Calculated properties

We ran r2SCAN on La1 Pt5 Si3 in #63 and found that its ρλ along the worst axis is 34.2 ×10⁻¹⁶ Ω m². When As4 C1 S3 Y8 in #166 is calculated with r2SCAN, the imaginary dielectric function ε2 (interband only) at 0.5 eV is 5.4, the imaginary dielectric function ε2 (interband only) at 0.75 eV is 3.8, the imaginary dielectric function ε2 (interband only) at 1 eV is 1.3, the imaginary dielectric function ε2 (interband only) at 1.25 eV is 2.2, the imaginary dielectric function ε2 (interband only) at 1.5 eV is 5.7 and the imaginary dielectric function ε2 (interband only) at 2 eV is 5.7. We ran HSE06+D3(BJ) on ThOHBr in R-3m and found that its lowest q = 0 optical phonon frequency ν_opt (minus sign if imaginary) is 60.83 cm-1. We ran r2SCAN on Mn2 Pd9 Sn1 in #123 and found that its total magnetic moment per atom is 0.80 μB/atom.